With r2SCAN+rVV10, we obtain for K2Hf2S5 (space group C2/c) a nearest-neighbour bond length d(Hf–S) of 2.39 Å and a nearest-neighbour bond length d(K–S) of 3.04 Å.